Simulation summary

SevenNet-l3i5 (machine-learned potential) run on ScAlO3 [Cm, monoclinic] finished: unit cell volume (20 atoms) = 221.0 Å³, volume per atom = 11.05 Å³
r2SCAN meta-GGA run on NiAs-type NiSb finished: cell volume (4 atoms) = 68.48 Å³, volume per atom = 17.12 Å³
r2SCAN meta-GGA run on LuAsSb [P4/nmm] finished: cell volume (6 atoms) = 144.9 Å³, volume per atom = 24.15 Å³
r²SCANh run on antifluorite Ca2Sn finished: unit cell volume = 429.4 Å³, number of atoms in the cell = 12
DFT-LDA run on MoSeTe [P3m1] finished: unit cell volume = 64.59 Å³, number of atoms in the cell = 3, volume per atom = 21.53 Å³
vdW-DF-C09 run on EuGe2-type BaSi2 finished: unit cell volume = 75.20 Å³, number of formula units Z = 1
MACE-MPA-0 (machine-learned potential) run on rock-salt SnSe finished: cell volume = 221.0 Å³, number of atoms in the cell = 8
r2SCAN meta-GGA run on V5IrBe2 [P-4m2, tetragonal] finished: unit-cell volume (8 atoms) = 96.72 Å³, volume per atom = 12.09 Å³
PET-OMat-S (machine-learned potential) run on Cd2PI [R3m, rhombohedral] finished: cell volume V (hexagonal axes, Z = 3) = 407.2 Å³
r2SCAN meta-GGA run on Pd7P3 [R-3, rhombohedral] finished: volume of the conventional unit cell (hexagonal axes, 60 atoms) = 886.2 Å³
DFT (PBEsol) run on BeCdSe2 [Pmc2_1, orthorhombic] finished: cell volume V = 174.8 Å³, number of formula units Z = 2
HSE06+D3 run on Sb2OTe2 [P4/nmm, tetragonal] finished: unit cell volume (10 atoms) = 245.7 Å³
PET-MAD-S 1.6 (machine-learned potential) run on IrCu6 [R-3m, rhombohedral] finished: volume of the unit cell (hexagonal axes) = 252.8 Å³, number of atoms in the cell = 21, volume per atom = 12.04 Å³
PET-OMat-S (machine-learned potential) run on Ir3Co7 [P3m1, trigonal] finished: unit cell volume = 122.5 Å³, number of formula units Z = 1
DFT (PBE) run on Co4GeSi [P-6m2, hexagonal] finished: volume of the unit cell = 66.72 Å³, number of formula units Z = 1
PET-OMat-S (machine-learned potential) run on GaAl2P3 [Imm2, orthorhombic] finished: volume of the unit cell (12 atoms) = 250.6 Å³, volume per atom = 20.88 Å³
SevenNet-l3i5 (machine-learned potential) run on 2H-CuGaO2 finished: unit cell volume = 90.80 Å³, number of formula units Z = 2
MACE-MPA-0 (machine-learned potential) run on α-GeTe [R3m, rhombohedral] finished: unit-cell volume (hexagonal axes, 6 atoms) = 171.5 Å³
DFT (PBEsol) run on MgIrPtZn [F-43m, cubic] finished: unit cell volume = 226.2 Å³, number of formula units Z = 4
SevenNet-l3i5 (machine-learned potential) run on ordered Cd0.6Mg0.4Te [R3m, rhombohedral] finished: unit cell volume (hexagonal axes) = 1071 Å³, number of atoms in the cell = 30, volume per atom = 35.70 Å³
r2SCAN meta-GGA run on Dy2Al3Si2 [C2/m, monoclinic] finished: volume of the conventional unit cell (Z = 2) = 264.2 Å³, volume per atom = 18.87 Å³
r2SCAN meta-GGA run on Cs3Na3Se4Cl2 [P-62m, hexagonal] finished: volume of the conventional unit cell = 412.2 Å³, number of formula units Z = 1
PET-OMAD-S (machine-learned potential) run on Sc4As3P [Pm-3m, cubic] finished: cell volume V = 155.2 Å³, number of formula units Z = 1
AM05 run on Mn3Ge [P6_3/mmc, hexagonal] finished: cell volume (8 atoms) = 91.65 Å³, volume per atom = 11.46 Å³